1. hexagonal NaAs₄O₆Cl (space group P6/mmm, no. 191): optB86b-vdW unit cell volume 206.5 Å³, number of atoms in the cell 12
2. tetragonal Zr₄TiZn (space group P4/mmm, no. 123): PET-OMat-S (machine-learned potential) conventional cell volume (6 atoms) 124.9 Å³
3. AgInSeTe (space group I212121): DFT-PBE volume of the conventional unit cell (16 atoms) 510.9 Å³
4. rhombohedral YAgSSe (space group R3̄m, no. 166): PET-MAD-S 1.6 (machine-learned potential) unit-cell volume (hexagonal axes, 24 atoms) 563.0 Å³